Calculated properties

* ScZr₄ (space group #12), titanium substituting for zirconium (Ti_Zr), on 1 of 24 sublattice sites: HSE06 hybrid DFT substitutional energy 0.21 eV
* Sc₂GaAl₃N₆ (space group #156), sulfur substituting for nitrogen (S_N) (site 5 of 6), on 1 of 24 sublattice sites: PET-OMAD-S+D3(BJ) (machine-learned potential) substitutional energy 2.26 eV
* 2H-tantalum(IV) sulfide, chlorine substituting for sulfur (Cl_S), on 1 of 16 sublattice sites: HSE06+D3(BJ) (remark: doubtful: the cells may differ in a second way, such as a distortion that only some of them made, so their differences needn't come from the stated change) substitutional energy -0.70 eV
* Pd2Si (space group Fm-3m), As substituting for Si, 1 in 8: r2SCAN meta-GGA substitutional energy 0.97 eV